First-principles data

compound & space group & method & result \\
\hline
α-Ti & P63/mmc & PBEsol & volume of the conventional unit cell 33.35 Å³; number of atoms in the cell 2 \\
Sc5Sb4S & I4/m & r²SCAN & cell volume V 477.8 Å³; number of atoms in the cell 20 \\
AuK2Cl3 & P-3m1 & SevenNet-l3i5 (machine-learned potential) & unit cell volume 167.1 Å³; number of formula units Z 1; volume per atom 27.84 Å³ \\
Mo3Se2S2 & C2/m & PBEsol & unit cell volume (Z = 2) 237.3 Å³ \\